{"compound": "rhombohedral Zr3N2", "space_group": "R-3c", "system": "(11-23) surface", "method": "DFT-PBEsol", "electron work function [eV]": 3.7}
{"compound": "monoclinic ZnCoP2O7", "space_group": "C2", "method": "DFT-HSE06", "magnitude of the largest Co magnetic moment within atomic spheres [μ_B]": 2.64}
{"compound": "tetragonal RbCl2F", "space_group": "P4/mmm", "system": "neutral Cl monovacancy, 32-atom host supercell", "method": "DFT-HSE06", "computed widest DOS gap near the Fermi level E_F [eV]": 2.856, "computed energy of the lowest unoccupied state relative to the highest occupied state [eV]": 2.856, "total magnetic moment per cell [μ_B]": 1}
{"compound": "cubic TiVRhGa", "space_group": "F-43m", "system": "(110) surface, 8.6-Å-thick slab", "method": "DFT-r2SCAN", "average distance from each atom to its closest neighbor [Å]": 2.561, "film thickness measured between the outermost atomic centers [Å]": 6.727, "shortest nearest-neighbor distance [Å]": 2.479}
{"compound": "CaMg3Si4O12", "space_group": "C2", "system": "at 600 K", "method": "DFT-r2SCAN", "median phonon group velocity (heat-carrying modes, minimum-κ direction) [km s⁻¹]": 3.0, "κ-weighted median phonon lifetime for transport along the least conductive direction [ps]": 2.7}
{"compound": "orthorhombic Zn2AlO2N", "space_group": "Cmc2_1", "system": "O monovacancy", "method": "DD-RSH-CAM", "remark": "further charges may be stable", "charge-state transition level (1+/2+) referenced to the VBM [eV]": 2.31, "charge-state transition level (1+/2+) under the CBM [eV]": 2.10, "charge-state transition level (0/1+) referenced to the VBM [eV]": 2.41, "charge-state transition level (0/1+) under the CBM [eV]": 2.00}
{"compound": "tetragonal MgHgSi2P4", "space_group": "I-4", "system": "Si monovacancy, 2d site at (0, 0.5, 0.75), at the chemical potential limit giving the lowest defect formation energy", "method": "r2SCAN with HSE06 band edges", "remark": "further charges may be stable", "formation energy at the VBM for charge state -2 [eV]": 5.86, "formation energy at the VBM for charge state -3 [eV]": 8.04, "formation energy at the VBM for charge state -4 [eV]": 10.00}
{"compound": "BaSn3S4", "space_group": "Pm", "method": "r2SCAN+rVV10", "average volume of barium atoms by Bader partitioning [Å^3]": 25.8, "average volume of tin atoms by Bader partitioning [Å^3]": 23.7, "average volume of sulfur atoms by Bader partitioning [Å^3]": 28.6}
{"compound": "chalcopyrite BeSnAs2", "method": "derived from HSE06 and from an estimate of the branch point (r2SCAN+rVV10)", "shifted branch point energy E_BP measured from the valence band edge [eV]": 0.23}
{"compound": "monoclinic RbScI4", "space_group": "C2/c", "method": "r2SCAN+rVV10", "energy above the convex hull [meV/atom]": 65, "cohesive energy [eV atom⁻¹]": 3.29, "density [g/cm3]": 3.44, "formation energy per atom including spin-orbit coupling [eV atom⁻¹]": -1.459}
{"compound": "tetragonal Li2Ti2CoRhSi2", "space_group": "P-4m2", "method": "r2SCAN shifted to the HSE06 gap", "refractive index at 589 nm (E ⊥ c)": 5.61, "c-axis refractive index at 589 nm": 5.69}
{"compound": "monoclinic Sr8PdGa2", "space_group": "C2/m", "method": "r2SCAN+rVV10", "energy above the convex hull [meV/atom]": 60, "cohesive energy [eV atom⁻¹]": 2.63, "density [g/cm3]": 3.43}
{"compound": "monoclinic Sc6SiP2Te3", "space_group": "C2/m", "method": "DFT-r2SCAN", "11 component of the elastic stiffness tensor in Voigt notation [GPa]": 172, "12 component of the elastic stiffness tensor in Voigt notation [GPa]": 31.2, "13 component of the elastic stiffness tensor in Voigt notation [GPa]": 37.7, "22 component of the elastic stiffness tensor in Voigt notation [GPa]": 148, "23 component of the elastic stiffness tensor in Voigt notation [GPa]": 59.9, "33 component of the elastic stiffness tensor in Voigt notation [GPa]": 142}
{"compound": "cubic Nb2VMo", "space_group": "Fm-3m", "system": "neutral antisite Nb on the Mo sublattice, 32-atom host supercell", "method": "DFT-HSE06", "electronic DOS in a window of about ±0.4 eV centered on the Fermi energy [states/eV per atom]": 1.042}
{"compound": "Pm-3m ErMg(100) on Pmc21 AlGaN2(100) [wurtzite (11-20)]", "method": "r2SCAN+rVV10 with HSE06 band edges", "remark": "this method failed a lab check: a barrier's change between two metals on one substrate; 4f levels left out", "electron barrier height [eV]": 2.00, "hole barrier height [eV]": 2.39}
{"compound": "hexagonal Tl2AgAuTe2", "space_group": "P-6m2", "method": "r2SCAN+rVV10", "average volume of thallium atoms by Bader partitioning [Å^3]": 29.3, "average volume of silver atoms by Bader partitioning [Å^3]": 23.1, "average volume of gold atoms by Bader partitioning [Å^3]": 27.0, "average volume of tellurium atoms by Bader partitioning [Å^3]": 33.2}
{"compound": "Sr2Al3Si4", "space_group": "Cmce", "method": "DFT-r2SCAN", "Sr 4d projected DOS at the Fermi level (states/eV per Sr atom)": 0.22, "Al 3p projected DOS at the Fermi level (states/eV per Al atom)": 0.091, "Si 3p projected DOS at the Fermi level (states/eV per Si atom)": 0.49}
{"compound": "U2AmO6", "space_group": "P2", "method": "r2SCAN+U", "remark": "Two compounds that might be among its lowest competing phases, U5Am5O19 (structure by analogy, space group P1, with 29 atoms in its primitive cell) and U9AmO20 (structure by analogy, space group P-1, with 30 atoms in its primitive cell), went uncalculated, so the energy above the hull may be too low", "energy above the convex hull [meV/atom]": 21}
{"compound": "monoclinic TlAuSnTe2", "space_group": "P2/c", "method": "r2SCAN+rVV10", "enthalpy of formation [eV atom⁻¹]": -0.2}
{"compound": "orthorhombic ReRh2", "space_group": "Immm", "method": "DFT-r2SCAN", "ρ(300 K) [μΩ·cm]": 13}
{"compound": "orthorhombic C2H6KN4O4P", "space_group": "Fdd2", "system": "CB electrons", "method": "r2SCAN + spin-orbit coupling", "remark": "The electrons are so heavy that they may hop rather than move in bands, which the calculation assumes", "absolute Seebeck coefficient S(T = 900 K) at doping level N = 1e+18 cm⁻³ [uV/K]": -853, "absolute Seebeck coefficient S(T = 900 K) at doping level N = 1e+19 cm⁻³ [uV/K]": -654, "absolute Seebeck coefficient S(T = 900 K) at doping level N = 1e+20 cm⁻³ [uV/K]": -456, "absolute Seebeck coefficient S(T = 900 K) at doping level N = 1e+21 cm⁻³ [uV/K]": -256}
{"compound": "tetragonal Cu2MgGeTe4", "space_group": "I-42m", "system": "antisite Mg on the Cu sublattice", "method": "r2SCAN+rVV10 with HSE06 band edges", "charge-state transition level (0/1+) referenced to the VBM [eV]": 0.85, "charge-state transition level (0/1+) under the CBM [eV]": 0.03}
{"compound": "rhombohedral Au4SiP", "space_group": "R-3m", "method": "optB88-vdW", "mean atomic volume [Å³/atom]": 19}
{"compound": "La6ZnSn2", "space_group": "P-62m", "method": "DFT-r2SCAN", "total spin moment (SOC included) [μB per formula unit]": 2.16}